First-principles data

formula & space group & method & result \\
\hline
tetragonal K$_{2}$YbMgBi$_{2}$ & P-4m2, #115 & r²SCAN+rVV10 & electron density of states mass 0.43 m_e; effective density of conduction states at 300 K 7.2e+18 per cm³; distance to the next conduction band 0.54 eV; distance to the next valence band 0.00 eV \\
monoclinic In$_{2}$GaAlTe$_{4}$ & C2, #5 & r²SCAN+rVV10 & electron density of states mass 1.6 m_e; effective density of conduction states at 300 K 5.1e+19 per cm³; distance to the next conduction band 0.66 eV; hole mass 0.76 m_e; hole density of states mass 2.1 m_e; effective density of valence states at 300 K 7.4e+19 per cm³ \\
triclinic CsHg$_{2}$PuBr$_{8}$ & P-1, #2 & r²SCAN+rVV10 & electron density of states mass 5.3 m_e; effective density of conduction states at 300 K 3e+20 per cm³; distance to the next conduction band of its spin 0.02 eV; distance to the conduction bottom of the other spin 0.13 eV; hole density of states mass 18 m_e; effective density of valence states at 300 K 1.9e+21 per cm³ \\
tetragonal Fr$_{2}$MnBr$_{5}$ & I4mm, #107 & r²SCAN+U+rVV10 & electron density of states mass 3.2 m_e; effective density of conduction states at 300 K 1.5e+20 per cm³; distance to the next conduction band of its spin 4.07 eV; distance to the conduction bottom of the other spin 2.78 eV; hole mass 1.7 m_e; hole density of states mass 1.1 m_e \\
C5H10Cl3MoO2 & P-1 & r²SCAN+rVV10 & electron density of states mass 9.0 m_e; effective density of conduction states at 300 K 6.8e+20 per cm³; distance to the next conduction band of its spin 0.00 eV; distance to the conduction bottom of the other spin 0.19 eV; hole mass 15 m_e; hole density of states mass 9.5 m_e \\
tetragonal Al$_{2}$SiTe & I-42d, #122 & r²SCAN+rVV10 & electron density of states mass 0.90 m_e; effective density of conduction states at 300 K 2.1e+19 per cm³; distance to the next conduction band 0.00 eV; hole mass 0.42 m_e; hole density of states mass 1.4 m_e; effective density of valence states at 300 K 4.1e+19 per cm³ \\
monoclinic Ca$_{2}$Ga$_{2}$GeO$_{7}$ & P2$_{1}$, #4 & r2SCAN & electron density of states mass 0.41 m_e; effective density of conduction states at 300 K 6.5e+18 per cm³; distance to the next conduction band 2.21 eV; hole mass 6.8 m_e; hole density of states mass 5.9 m_e; effective density of valence states at 300 K 3.6e+20 per cm³ \\
Tl₂Y₂US₆ & C2/m, No. 12 & r²SCAN+rVV10 & electron density of states mass 5.2 m_e; effective density of conduction states at 300 K 3e+20 per cm³; distance to the next conduction band of its spin 0.19 eV; hole mass 31 m_e; hole density of states mass 15 m_e; effective density of valence states at 300 K 1.5e+21 per cm³ \\
cubic K$_{3}$SbS$_{4}$ & I-43m, #217 & r²SCAN+rVV10 & electron density of states mass 0.84 m_e; effective density of conduction states at 300 K 1.9e+19 per cm³; distance to the next conduction band 1.84 eV; hole mass 2.0 m_e; hole density of states mass 3.9 m_e; effective density of valence states at 300 K 1.9e+20 per cm³ \\
tetragonal Cs$_{2}$ReI$_{5}$Br & I4mm, #107 & r²SCAN+rVV10 & electron density of states mass 2.2 m_e; effective density of conduction states at 300 K 8e+19 per cm³; distance to the next conduction band of its spin 0.10 eV; hole mass 0.97 m_e; hole density of states mass 1.9 m_e; effective density of valence states at 300 K 6.8e+19 per cm³ \\
C9H14ClNO4 & P-1 & r²SCAN+rVV10 & electron density of states mass 7.0 m_e; effective density of conduction states at 300 K 4.6e+20 per cm³; distance to the next conduction band 0.08 eV; hole mass 9.6 m_e; hole density of states mass 8.5 m_e; effective density of valence states at 300 K 6.2e+20 per cm³ \\
tetragonal Na$_{2}$AsH & I4mm, #107 & r2SCAN & electron density of states mass 0.22 m_e; effective density of conduction states at 300 K 2.7e+18 per cm³; distance to the next conduction band 3.85 eV; hole mass 1.4 m_e; hole density of states mass 2.5 m_e; effective density of valence states at 300 K 9.7e+19 per cm³ \\
Gd2W2O9 & Cmcm & r2SCAN & electron density of states mass 5.2 m_e; effective density of conduction states at 300 K 3e+20 per cm³; distance to the next conduction band of its spin 0.10 eV; hole mass 33 m_e; hole density of states mass 18 m_e; effective density of valence states at 300 K 1.9e+21 per cm³ \\
trigonal PbMgMnBr$_{6}$ & P-31c, #163 & r²SCAN+U+rVV10 & electron density of states mass 1.5 m_e; effective density of conduction states at 300 K 4.6e+19 per cm³; distance to the next conduction band of its spin 0.12 eV; hole mass 2.0 m_e; hole density of states mass 2.7 m_e; effective density of valence states at 300 K 1.1e+20 per cm³ \\
orthorhombic CaLaAuSe$_{3}$ & Cmcm, #63 & r²SCAN+rVV10 & electron density of states mass 0.31 m_e; effective density of conduction states at 300 K 4.3e+18 per cm³; distance to the next conduction band 0.26 eV; hole mass 0.99 m_e; hole density of states mass 1.1 m_e; effective density of valence states at 300 K 2.9e+19 per cm³ \\
monoclinic Pb$_{3}$Zr$_{2}$TiO$_{9}$ & Cm, #8 & r2SCAN & electron density of states mass 3.6 m_e; effective density of conduction states at 300 K 1.7e+20 per cm³; distance to the next conduction band 0.09 eV; hole mass 0.70 m_e; hole density of states mass 1.3 m_e; effective density of valence states at 300 K 3.5e+19 per cm³ \\
monoclinic Rb$_{2}$Ca$_{3}$Br$_{8}$ & C2/m, #12 & r²SCAN+rVV10 & electron density of states mass 0.41 m_e; effective density of conduction states at 300 K 6.7e+18 per cm³; distance to the next conduction band 0.41 eV; hole mass 7.1 m_e; hole density of states mass 8.3 m_e; effective density of valence states at 300 K 6e+20 per cm³ \\
trigonal InPuVCl$_{6}$ & P-31c, #163 & r²SCAN+U+rVV10 & electron density of states mass 21 m_e; effective density of conduction states at 300 K 2.4e+21 per cm³; distance to the next conduction band of its spin 0.00 eV; hole density of states mass 21 m_e; effective density of valence states at 300 K 2.4e+21 per cm³; distance to the next valence band of its spin 0.00 eV \\
triclinic Se$_{2}$F & P1, #1 & r²SCAN+rVV10 & electron density of states mass 2.3 m_e; effective density of conduction states at 300 K 8.7e+19 per cm³; distance to the next conduction band 0.40 eV; hole mass 0.36 m_e; hole density of states mass 0.87 m_e; effective density of valence states at 300 K 2e+19 per cm³ \\
rhombohedral MoTeS & R3m, #160 & r²SCAN+rVV10 & electron density of states mass 2.1 m_e; effective density of conduction states at 300 K 7.4e+19 per cm³; distance to the next conduction band 0.83 eV; hole mass 0.98 m_e; hole density of states mass 1.0 m_e; effective density of valence states at 300 K 2.5e+19 per cm³ \\
cubic ordered In$_{0.875}$Al$_{0.125}$As & F-43m, #216 & r²SCAN+rVV10 & electron density of states mass 0.032 m_e; effective density of conduction states at 300 K 1.5e+17 per cm³; distance to the next conduction band 0.85 eV; hole mass 0.46 m_e; hole density of states mass 1.6 m_e; effective density of valence states at 300 K 5.3e+19 per cm³ \\
C6H7N3 & P21/c & r²SCAN+rVV10 & electron density of states mass 3.8 m_e; effective density of conduction states at 300 K 1.9e+20 per cm³; distance to the next conduction band 0.00 eV; hole mass 4.0 m_e; hole density of states mass 6.9 m_e; effective density of valence states at 300 K 4.5e+20 per cm³ \\
Fr2EuH4 & I4/mmm & r²SCAN+rVV10 & electron density of states mass 2.3 m_e; effective density of conduction states at 300 K 8.7e+19 per cm³; distance to the next conduction band of its spin 0.00 eV; hole density of states mass 23 m_e; effective density of valence states at 300 K 2.8e+21 per cm³; distance to the next valence band of its spin 0.00 eV \\
tetragonal Na$_{5}$At$_{4}$Cl & I4/mmm, #139 & r²SCAN+rVV10 & electron density of states mass 0.24 m_e; effective density of conduction states at 300 K 2.9e+18 per cm³; distance to the next conduction band 1.08 eV; hole mass 1.5 m_e; hole density of states mass 5.0 m_e; effective density of valence states at 300 K 2.8e+20 per cm³ \\